Calculated properties

formula; symmetry; functional; remark; result
Ba2Cu2CoO2S2; I4/mmm; r2SCAN; -; "volume of the unit cell 310.8 Å³; number of formula units Z 2"
Sc2AlN; C2/c; r2SCAN; -; "unit-cell volume 774.2 Å³; number of atoms in the cell 48; volume per atom 16.13 Å³"
CaP; C2/m, no. 12; r2SCAN; -; volume of the unit cell (8 atoms) 181.0 Å³
In2Ga2AsSbP2; Pm, no. 6; HISS; -; "unit cell volume 201.1 Å³; number of formula units Z 1; volume per atom 25.14 Å³"
Li3Ca2PN4; C2/m; r2SCAN; -; "unit cell volume 440.0 Å³; number of formula units Z 4; volume per atom 11.00 Å³"
K2NaLaF6; I4/m, no. 87; r2SCAN; -; "unit cell volume 355.5 Å³; number of atoms in the cell 20; volume per atom 17.77 Å³"
CrMn3P4; Pm; r2SCAN; -; "cell volume V 110.8 Å³; number of formula units Z 1"
Ba4MnCuSi6; Fmm2, no. 42; SevenNet-0 (machine-learned potential); not the ground state; "unit cell volume 1239 Å³; number of formula units Z 4"
Ag2InGaTe4; I-4, no. 82; LDA; -; unit cell volume (16 atoms) 489.6 Å³
Ti2Al2CN; Imm2, no. 44; r²SCAN+SOC; -; cell volume V (Z = 2) 146.0 Å³
mitrofanovite Pt3Te4; -; r²SCAN+rVV10; -; "cell volume (hexagonal axes, Z = 3) 497.3 Å³; volume per atom 23.68 Å³"
Pb2BiNbO6; R3, no. 146; r²SCAN+rVV10; -; cell volume (hexagonal axes, Z = 3) 470.0 Å³
FeGe; Pm-3m, no. 221; PBEsol; -; unit cell volume (2 atoms) 23.24 Å³
NiSiGe; F-43m, no. 216; optB88-vdW; -; volume of the conventional unit cell (12 atoms) 179.6 Å³
W2C3; P63/mmc; vdW-DF-cx; -; "volume of the unit cell 95.62 Å³; number of atoms in the cell 10"
K2Cu3RhO6; R-3m, no. 166; r2SCAN; -; "volume of the conventional unit cell (hexagonal axes, 36 atoms) 560.2 Å³; volume per atom 15.56 Å³"
CsAlS2; C2/c; r2SCAN; -; unit cell volume (16 atoms) 501.3 Å³
CuGeF6; P-31c, no. 163; PBEsol; -; "volume of the unit cell 183.1 Å³; number of formula units Z 2; volume per atom 11.44 Å³"
CdZn2Sn3N6; I-42d, no. 122; r²SCAN+rVV10; -; "cell volume 673.9 Å³; number of atoms in the cell 48"
CdLu2SiO6; R-3; PBEsol; -; "cell volume (hexagonal axes) 343.8 Å³; number of atoms in the cell 30"
YScZrO5; P21/c, no. 14; r2SCAN; -; unit-cell volume (64 atoms) 804.5 Å³
Ag2CdGeTe4; I-4, no. 82; HSE06+D3; -; "conventional cell volume 490.1 Å³; number of formula units Z 2"
fluorite CaF2; -; r2SCAN; -; volume of the conventional unit cell (12 atoms) 160.9 Å³
PtTe5; P2/m, no. 10; PBEsol; -; "conventional cell volume (6 atoms) 169.5 Å³; volume per atom 28.25 Å³"
L21 Pd2ZrSn; -; LAK; -; cell volume V (Z = 4) 302.9 Å³
SrMo2O4; P-1, no. 2; r²SCAN+rVV10; -; "volume of the unit cell 358.1 Å³; number of atoms in the cell 28; volume per atom 12.79 Å³"
SnSi4C5; I-4m2, no. 119; PBE; -; "volume of the unit cell 230.7 Å³; number of formula units Z 2; volume per atom 11.53 Å³"
TiIrCo2; P4/mmm, no. 123; PBEsol; -; "unit-cell volume 48.46 Å³; number of formula units Z 1; volume per atom 12.11 Å³"
BiSc6InN8; C2/m; LDA; -; "cell volume 375.2 Å³; number of formula units Z 2; volume per atom 11.72 Å³"
Ga4PAsSb2; Amm2, no. 38; r2SCAN; -; "volume of the conventional unit cell 400.0 Å³; number of atoms in the cell 16; volume per atom 25.00 Å³"
ScSeF; C2/m, no. 12; vdW-DF-cx; -; "unit cell volume 213.9 Å³; number of atoms in the cell 12"
Ba3ZnO4; R-3c; r2SCAN; -; cell volume (hexagonal axes, 48 atoms) 894.5 Å³